Calculated properties

optB86b-vdW run on Ba3Ho2P4S16 [Pbcn] finished: formation energy = -1.25 eV per atom
DFT (r2SCAN) run on Co12Ni17 [I-43m] finished: formation energy = 0.06 eV per atom
SG4 run on GaSeF [C2/m] (remark: doubtful: it includes the strain energy of another functional's geometry) finished: formation energy = -1.36 eV per atom
DFT (r2SCAN) run on PdTi3S6 [R-3] finished: formation energy = -1.38 eV per atom
DFT (r2SCAN) run on lead thiohypodiphosphate (Pb2P2S6) [P2_1/c] finished: formation energy = -0.55 eV per atom
r2SCAN+rVV10 run on YBi2SbTe6 [R-3m] finished: formation energy = -0.57 eV per atom
rev-vdW-DF2 run on Rb4Ge(P2Se6)2 [Pca2_1] finished: formation energy = -0.53 eV per atom
DFT (PBEsol) run on WMo4C3 [I4/mcm] finished: formation energy = 0.33 eV per atom
DFT (r2SCAN) run on TlPbYF6 [P42nm] finished: formation energy = -3.17 eV per atom
DFT (r2SCAN) run on Pt6ZnBi [P4/mmm] finished: formation energy = -0.23 eV per atom
HSE06+D3 run on Co2Al5 [P63/mmc] finished: formation energy = -0.35 eV per atom; vs experiment: formation enthalpy = -294 kJ/mol, or -0.435 eV/atom (ε)
DFT (r2SCAN) run on In2BiSbSe4Te2 [Cm] (remark: doubtful: it includes the strain energy of another functional's geometry) finished: formation energy = -0.45 eV per atom